DFT results

AlSiS [R-3m]; r2SCAN+SOC (remark: The undoped crystal's own electrons and holes change the coefficient by 10 μV/K or more up to 10¹⁸ per cm³ at 900 K, and the second set's often at heavier doping and lower temperature too. Those values hang on the gap, and on giving electrons and holes the same relaxation time. r2SCAN usually makes a gap too narrow. HSE06 gives these bands a gap of 1.47 eV); thermoelectric power of the undoped crystal at 600 K: 102 μV K⁻¹; thermoelectric power of the undoped crystal at 900 K: 70 μV K⁻¹
BOS [P1]; r2SCAN+SOC (remark: The undoped crystal's own electrons and holes change the coefficient by 10 μV/K or more up to 10¹⁸ per cm³ at 900 K, and the second set's often at heavier doping and lower temperature too. Those values hang on the gap, and on giving electrons and holes the same relaxation time. r2SCAN usually makes a gap too narrow. HSE06 gives these bands a gap of 2.17 eV); thermopower S (undoped, best-conducting direction, 900 K): -714 μV K⁻¹; 900 K undoped thermopower along the axis of second-highest σ: 873 μV K⁻¹; undoped Seebeck coefficient along the third-best conducting direction at 900 K: 788 μV K⁻¹
Ga2SiS [I-42d]; r2SCAN+SOC; S_a (undoped, 900 K): -316 μV K⁻¹; intrinsic Seebeck coefficient along the c axis at 900 K: -434 μV K⁻¹
Sn2Rb2O3 [R-3m]; r2SCAN+SOC; thermoelectric power of the undoped crystal at 600 K: 283 μV K⁻¹; thermoelectric power of the undoped crystal at 900 K: 163 μV K⁻¹
YP5 [P21/m]; HSE06+SOC; thermoelectric power of the undoped crystal at 600 K: -215 μV K⁻¹; thermoelectric power of the undoped crystal at 900 K: -199 μV K⁻¹
NbNaS2 [P63/mmc]; HSE06+SOC; S_a (undoped, 900 K): 26 μV K⁻¹
PbP7 [P21/c]; HSE06+SOC; thermoelectric power of the undoped crystal at 600 K: 430 μV K⁻¹; thermoelectric power of the undoped crystal at 900 K: 371 μV K⁻¹
AgPS [Pnma]; r2SCAN+SOC (remark: The undoped crystal's own electrons and holes change the coefficient by 10 μV/K or more up to 10¹⁹ per cm³ at 600 K and up to 10²⁰ at 900 K, and the second set's often at heavier doping and lower temperature too. Those values, of which some even have their sign reversed, hang on the gap, and on giving electrons and holes the same relaxation time. r2SCAN usually makes a gap too narrow. HSE06 gives these bands a gap of 0.89 eV); intrinsic Seebeck coefficient along the c axis at 300 K: 306 μV K⁻¹; intrinsic Seebeck coefficient along the c axis at 600 K: 204 μV K⁻¹; intrinsic Seebeck coefficient along the c axis at 900 K: 175 μV K⁻¹